AM05 predicts that beryllium magnesium cadmium selenide (BeMgCd2Se4) (#111) has an electron effective mass of 0.14 m_0. r²SCAN+rVV10 predicts that C15H8Br2N2 (P-1) has an electron effective mass of 8.30 m_0. r²SCAN+rVV10 gives potassium thallium neptunium selenide (K3TlNp2Se6) (#12) an electron effective mass of 17.00 m_0. DFT-r2SCAN predicts that CaGe6Na2O14 (#5) has an electron effective mass of 0.40 m_0.